DFT results

r2SCAN+rVV10 gives CsVH2Cl8 in C2/m a DOS effective mass m_d* of the conduction band of 6.0 m₀, an effective density of states in the conduction band at room temperature of 3.7e+20 cm⁻³, a CB1–CB2 separation of 0.00 eV, a hole mass of 2.0 m₀, a m*_DOS,h of 5.2 m₀ and a N_V (300 K) of 2.9e+20 cm⁻³.
DFT (r2SCAN) gives BiMoO₄F in P2₁/c a DOS effective mass m_d* of the conduction band of 1.7 m₀, an effective density of states in the conduction band at room temperature of 5.3e+19 cm⁻³, a CB1–CB2 separation of 0.07 eV, a hole mass of 2.4 m₀, a m*_DOS,h of 5.3 m₀ and a N_V (300 K) of 3e+20 cm⁻³.